Simulation summary

Co2Be2B [P-3m1] by DFT-PBEsol => unit cell volume (Z = 1) 45.35 Å³
zinc-blende aluminium phosphide [F-43m] by PBEsol+D3 => conventional cell volume 163.4 Å³, number of atoms in the cell 8
CsDyZnTe3 [Cmcm] by r2SCAN+rVV10 => cell volume V 850.1 Å³, number of formula units Z 4, volume per atom 35.42 Å³
NiSb4Te7 [P-3m1] by DFT (LDA) => volume of the unit cell 330.7 Å³, number of formula units Z 1